DFT results

[optB86b-vdW] GeSb2Se2Te2 (space group R3m, No. 160): unit-cell volume (hexagonal axes) = 596.7 Å³, number of formula units Z = 3
[revPBE+D3(BJ)] GaF3 (space group R-3c, No. 167): conventional cell volume (hexagonal axes, Z = 6) = 290.1 Å³
[r²SCAN+rVV10] CsGaCl4 (space group I-4): cell volume V = 352.1 Å³, number of atoms in the cell = 12
[CHGNet 0.3.0 (machine-learned potential)] δ-TiH2: unit-cell volume = 86.23 Å³, number of atoms in the cell = 12
[DFT-PBEsol] MgRu2Sb (space group Fm-3m): volume of the unit cell (16 atoms) = 241.8 Å³
[DFT-PBE] PbHfO3 (space group P4mm): volume of the conventional unit cell = 73.43 Å³, number of formula units Z = 1
[DFT-PBEsol] YLiO2 (space group P6_3/mmc, No. 194): unit-cell volume = 118.6 Å³, number of atoms in the cell = 8
[BEEF-vdW] δ-MoN (space group P63mc): cell volume V (Z = 8) = 163.4 Å³
[r²SCAN+rVV10] Ac3Cu3As4 (space group C2/m, No. 12): cell volume V = 479.6 Å³, number of atoms in the cell = 20, volume per atom = 23.98 Å³
[r²SCAN+D4] TiSBr (space group Pmmn, No. 59): volume of the unit cell (6 atoms) = 133.1 Å³
[DFT-PBE] Y5Cr2B7 (space group Cmmm, No. 65): volume of the conventional unit cell (28 atoms) = 441.3 Å³
[r²SCAN+rVV10] Ag2HgI4 (space group P-42m, No. 111): unit cell volume = 256.5 Å³, number of formula units Z = 1
[r²SCAN+rVV10] C8H16Au2N8Ni (space group C2/m): unit-cell volume = 710.5 Å³, number of atoms in the cell = 70
[DFT (LDA)] Hg3Cd3SeTe5 (space group P3m1, No. 156): unit cell volume = 393.1 Å³, number of formula units Z = 1
[r²SCAN+rVV10] Tl2MgTe2 (space group Ibam, No. 72): volume of the conventional unit cell = 687.8 Å³, number of formula units Z = 4
[DFT-r2SCAN] EuSeO3 (space group P2_1/m, No. 11): cell volume = 148.7 Å³, number of formula units Z = 2
[DFT-PBEsol] Cs4Pb4I9Br3 (space group Pm, No. 6): volume of the conventional unit cell = 844.7 Å³, number of formula units Z = 1
[DFT-PBEsol] α-Fe: cell volume V = 21.59 Å³, number of atoms in the cell = 2
[DFT-r2SCAN] KLiMg2As2 (space group P4mm, No. 99): conventional cell volume = 150.6 Å³, number of atoms in the cell = 6
[SevenNet-0 (machine-learned potential)] YAlO3 (space group R-3c, No. 167): unit cell volume (hexagonal axes, Z = 6) = 312.3 Å³
[DFT-r2SCAN] Ge2N (space group P2_1, No. 4): cell volume (36 atoms) = 654.8 Å³
[DFT-HSE06] RbAgTiF6 (space group P312): unit-cell volume (Z = 1) = 175.5 Å³
[WC] CoWP (space group Pnma): unit cell volume (12 atoms) = 144.0 Å³
[DFT-PBEsol] SnSSe (space group I41md): cell volume = 594.1 Å³, number of atoms in the cell = 24
[OFR2] Cu4FeAl5 (space group P4/mmm, No. 123): cell volume (10 atoms) = 124.7 Å³
[r²SCAN+rVV10] LiBiSe2 (space group P4/mmm, No. 123): volume of the conventional unit cell = 96.44 Å³, number of formula units Z = 1, volume per atom = 24.11 Å³
[DFT-PBEsol] Ti3BN (space group Cmcm): unit cell volume (Z = 4) = 225.8 Å³
[r²SCAN+rVV10] InAlS3 (space group Cmc21): unit cell volume (20 atoms) = 445.2 Å³
[DFT-PBEsol] CaMgGe (space group P4/nmm, No. 129): volume of the unit cell = 139.1 Å³, number of atoms in the cell = 6
[PET-MAD-S 1.6+D3(BJ) (machine-learned potential)] PN2Br5 (space group P1, No. 1) (remark: doubtful: the cell isn't fully relaxed): conventional cell volume (8 atoms) = 261.0 Å³, volume per atom = 32.62 Å³
[MACE-MPA-0 (machine-learned potential)] NaAl2BiO6 (space group R3, No. 146): cell volume V (hexagonal axes, Z = 3) = 323.2 Å³
[DFT-r2SCAN] KNi2Ga9 (space group P-62m, No. 189): volume of the unit cell (12 atoms) = 210.4 Å³, volume per atom = 17.53 Å³